DFT results

HSE06 predicts that C9H12O4 [P1] has a calculated smallest direct gap of 4.55 eV and a calculated Eg^SOC of 4.55 eV.